First-principles data

| compound | space group | functional | result |
|---|---|---|---|
| AlB2-type HfB2 | P6/mmm | DFT (r2SCAN) | cell volume (Z = 1) 29.64 Å³ |
| alpha-Li₂O | - | rigid-ion Morse (force field) | cell volume 98.83 Å³; number of formula units Z 4 |
| Al₂Se₃ (aluminum selenide) | Cc, #9 | CHGNet 0.3.0 (machine-learned potential) | cell volume 512.2 Å³; number of atoms in the cell 20 |
| In₂Te₅(II) | - | r2SCAN+rVV10 | cell volume (84 atoms) 2945 Å³; volume per atom 35.06 Å³ |